Simulation summary

Within r²SCAN, Sc2AlN (P6_3/mmc, hexagonal) is found to have a magnitude of e²qQ/h at the Al site of 19.4 MHz, a highest-frequency Al NQR line of 5.83 MHz, an EFG Vzz (N) of 0.44 ×10²¹ V/m², a nitrogen electric field gradient (EFG) asymmetry parameter of 0.00, a magnitude of e²qQ/h at the N site of 0.219 MHz and a highest-frequency N NQR line of 0.164 MHz.
Within r2SCAN+rVV10, BiGaTiS5 (P3, trigonal) is found to have an E_form of -0.9 eV per atom.
Within r2SCAN+rVV10, the point defect Mn_Zr in Zr4Co7Ge6 (Im-3m, cubic) (25% Mn-doped) (remark: doubtful: the run may have ended in a false, metastable or unconverged electronic or spin state) is found to have a spin polarisation in the vicinity of the Fermi level of 4.62 % and a largest single-site spin moment (m_max) of 3.966 Bohr magnetons.
Within HSE12, Sc2Au2CuZnAl2 (P-4m2, tetragonal) is found to have a theoretical bandgap energy of 0.0 eV.